{"formula": "SrMnGa₂O₆ (strontium manganese gallium oxide)", "sg": "C2/c, no. 15", "xc": "r2SCAN+U", "average volume per atom [Å³/atom]": 12.2}
{"formula": "CdTe (cadmium telluride)", "sg": "Pbca, no. 61", "case": "(010)-oriented surface, 13.8 Å film", "xc": "HSE", "calculated direct gap Eg,dir [eV]": 2.180, "experiment": "bulk CdTe (sphalerite, F-43m): band gap 1.5 eV (at Γ)"}
{"formula": "SrCa4CdSe6", "sg": "C2/m", "xc": "PET-OMAD-S (machine-learned potential)", "lowest zone-centre optic mode frequency (negative when imaginary) [cm^-1]": 57.91}
{"formula": "PdAl", "sg": "P213", "xc": "r²SCAN", "average volume per atom [Å³/atom]": 14.4}
{"formula": "Ni₀.₇₅Mg₀.₂₅O", "sg": "Fm3̄m, no. 225", "case": "random-alloy phase", "xc": "HSE", "calculated band gap [eV]": 4.68}
{"formula": "L21 Zn₂AuAg (111)", "xc": "r²SCAN", "WF [eV]": 4.22}
{"formula": "La₄Ga₃Si₅ (lanthanum gallium silicide)", "sg": "Cm, no. 8", "xc": "r²SCAN", "density of states within about 0.4 eV of the Fermi energy [states/eV per atom]": 0.415}
{"formula": "GaSb(111)A/Li₂O(111) interface", "xc": "r2SCAN+rVV10 with HSE06 band edges", "valence-band offset (film minus the substrate) [eV]": 3.36, "conduction-band offset (film minus the substrate) [eV]": -2.69}
{"formula": "Sc-Ni-Pt compound ScNi₄Pt", "sg": "F4̄3m, no. 216", "xc": "r²SCAN", "R(450 nm) [%]": 56, "R(550 nm) [%]": 58, "R(633 nm) [%]": 63, "R(650 nm) [%]": 64}
{"formula": "Cu2O", "sg": "Cmcm", "xc": "SevenNet-0 (machine-learned potential)", "remark": "doubtful: it relaxed to a cell whose proportions differ from the given one's by over 8%", "ΔE relative to Pn3̄m [meV/atom]": 19.27}
{"formula": "Mg-Ag-Zn compound MgAgZn₂", "sg": "P4/mmm, no. 123", "case": "on the lattice of MgPdZn2", "xc": "HSE", "remark": "without LO-TO splitting", "highest Γ-point phonon frequency [cm^-1]": 286}
{"formula": "kyawthuite (BiSbO4)", "sg": "C2/c", "case": "holes", "xc": "r2SCAN with spin–orbit coupling", "Seebeck coefficient S at T = 900 K and doping concentration 1e+18 cm⁻³ [uV/K]": 813, "Seebeck coefficient S at T = 900 K and doping concentration 1e+19 cm⁻³ [uV/K]": 614, "Seebeck coefficient S at T = 900 K and doping concentration 1e+20 cm⁻³ [uV/K]": 417, "Seebeck coefficient S at T = 900 K and doping concentration 1e+21 cm⁻³ [uV/K]": 226}